First-principles data

BaRu2Ge2 (space group Fddd), +1.5% biaxial strain in the (010) plane
functional: PBEsol+DMFT
γ_el: 3.955 mJ/(mol K²)

VPb2O4 (space group I4/mmm)
functional: PBEsol+DMFT
γ_el: 36.652 mJ/(mol K²)

B1 NbC
functional: PBEsol+DMFT
γ_el: 1.826 mJ/(mol K²)
experiment: Sommerfeld coefficient 2.84 mJ/(mol K²) (nearly stoichiometric, composition closest to 1:1)

Cu6ZnO8 (space group Fm-3m), -1.5% uniaxial strain along [111]
functional: PBEsol+DMFT
γ_el: 48.57 mJ/(mol K²)

AlNb (space group Fd-3m)
functional: PBEsol+DMFT
γ_el: 3.454 mJ/(mol K²)

MgLaMn2Al (space group F222)
functional: PBEsol+DMFT
γ_el: 43.795 mJ/(mol K²)

Ti2ZnGa3 (space group R-3m), on the lattice of Zr2ZnGa3
functional: PBEsol+DMFT
γ_el: 12.678 mJ/(mol K²)

AlCu5AgRh (space group Pmm2)
functional: PBEsol+DMFT
γ_el: 7.888 mJ/(mol K²)

CuV2S4 (space group Imm2), at a pressure of 10 GPa
functional: PBEsol+DMFT
γ_el: 13.643 mJ/(mol K²)

AuFeZr2 (space group Pmc2_1)
functional: PBEsol+DMFT
γ_el: 12.848 mJ/(mol K²)

rhombohedral perovskite CuLaO3
functional: PBEsol+DMFT
γ_el: 3.695 mJ/(mol K²)

TiIn (space group Pmma), (100) surface, 9.7 Å film
functional: PBEsol+DMFT
γ_el: 14.882 mJ/(mol K²)

ReTiV2S8 (space group Pmm2), Pmm2-type order, 57% pairs of dissimilar atoms
functional: PBEsol+DMFT
γ_el: 28.85 mJ/(mol K²)

Ni3Pt (space group C2/m)
functional: PBEsol+DMFT
γ_el: 48.24 mJ/(mol K²)

Ga3Ni2Co (space group P4/mmm)
functional: PBEsol+DMFT
γ_el: 7.056 mJ/(mol K²)

AlTi2Si (space group P4/mmm)
functional: PBEsol+DMFT
γ_el: 7.548 mJ/(mol K²)

Al4Mo2Sc (space group I4/mmm)
functional: PBEsol+DMFT
γ_el: 9.100 mJ/(mol K²)

Fe2TeSeS2 (space group Pm)
functional: PBEsol+DMFT
γ_el: 1.848 mJ/(mol K²)

SrNiIrSn2 (space group P4/nmm)
functional: PBEsol+DMFT
γ_el: 8.125 mJ/(mol K²)

CuSrBaO2Se (space group I4/mmm), (001) biaxial strain, ε = +1.5%
functional: PBEsol+DMFT
γ_el: 4.956 mJ/(mol K²)

VZr4C4 (space group I4/m)
functional: PBEsol+DMFT
γ_el: 21.150 mJ/(mol K²)

CoPSe (space group Pmn2_1)
functional: PBEsol+DMFT
γ_el: 0.357 mJ/(mol K²)

Ni3Co2 (space group I4/mmm), using the Rh2Ni3 cell parameters
functional: PBEsol+DMFT
γ_el: 191.55 mJ/(mol K²)

MoFeSe4 (space group P2/c)
functional: PBEsol+DMFT
γ_el: 8.148 mJ/(mol K²)